Calculations on Ca3OSe2 (No. 15) with r²SCAN yield a second-order elastic constant C11 of 64.6 GPa, a second-order elastic constant C12 of 31.1 GPa, a second-order elastic constant C13 of 35.8 GPa, a second-order elastic constant C22 of 111 GPa, a second-order elastic constant C23 of 34.0 GPa and a second-order elastic constant C33 of 102 GPa.
Calculations on CaNi2O12Sr3W2 (No. 1) with r2SCAN+U yield a second-order elastic constant C45 of -1.6 GPa, a second-order elastic constant C46 of 0.3 GPa and a second-order elastic constant C56 of 1.5 GPa.